First-principles data

## Ti2RhPd (space group P4/mmm)
DFT (r2SCAN) results
Néel point: 143 K
mean-field critical temperature: 257 K
Θ_CW: 168 K
bandwidth of spin-wave excitations: 497 meV
maximum magnon velocity v_max: 23 km/s

## C13H15N3S (space group Cc)
r2SCAN+rVV10 results
effective mass of holes in a direction inclined at 3° to [101]: 15 m_0
hole effective mass along [010]: 22 m_0

## Sr2CuAs2O8 (space group C2/m), temperature: 300
hybrid DFT (HSE06) results
4-phonon scattering normalised by total scattering for heat-transporting modes at 300 K (phonon Boltzmann equation, HSE06 hybrid DFT): 4.0 %
phonon mean free path at 50% cumulative lattice thermal conductivity at 300 K (BTE, HSE06): 34.0 nm

## Ba4As2Se (space group Fd-3m)
r2SCAN+rVV10 results
magnitude of the As quadrupole coupling constant: 37.6 MHz
max. NQR freq. (As): 18.8 MHz
Se-site V_zz: 0.00 ×10²¹ V/m²

## InF (space group Pbcm)
r2SCAN+rVV10 results
elastic stiffness C44: 18.7 GPa
elastic stiffness C55: 13.5 GPa
elastic stiffness C66: 2.1 GPa

## V3MoS8 (space group Cm), (100)-oriented surface, outermost layer 2 S, subsurface 2 V
r2SCAN+rVV10 results
work function Φ: 5.98 eV

## junction between Al0.5625Ga0.4375Sb and AlSb on a (001) InAs substrate
HSE06+SOC results
E_c(AlSb) - E_c(Al0.5625Ga0.4375Sb): -0.005 eV
E_v(Al0.5625Ga0.4375Sb) - E_v(AlSb): 0.201 eV
theoretical energy gap of Al0.5625Ga0.4375Sb: 1.224 eV
theoretical energy gap of AlSb: 1.419 eV

## Na2BaRuF8 (space group P2/m)
hybrid DFT (HSE06) results
theoretical band-gap energy: 2.72 eV

## PaS2Cl (space group Cmcm)
r2SCAN+rVV10 shifted to the HSE06 gap results
theoretical absorption onset energy minus bandgap: 0.22 eV
theoretical maximum power conversion efficiency of a 0.5 μm thick solar cell from direct absorption: 26.4 %

## Y4Co2InGe4 (space group C2/m)
DFT (r2SCAN) results
largest sphere-integrated spin magnetic moment: 1.27 μ_B

## tetragonal Dy2O2Te(103) deposited on tetragonal AlGaAs2(100) [zincblende (110)]
r2SCAN+rVV10 with HSE06 band edges results
remark: 4f levels left out
E_v(Dy2O2Te) - E_v(AlGaAs2): -0.72 eV
E_c(Dy2O2Te) - E_c(AlGaAs2): -0.81 eV

## LaPdTl (space group P-62m)
PBEsol+SOC results
free-carrier plasma frequency: 2.9 eV
rms Fermi velocity: 0.31 ×10⁶ m/s
ω_log: 8.8 meV
root-mean-square phonon energy ħω_2 weighted by electron–phonon coupling: 10 meV
electron-phonon coupling constant λ times mean square phonon energy: 60 meV²
median phonon energy weighted by α²F(ω)/ω: 9.5 meV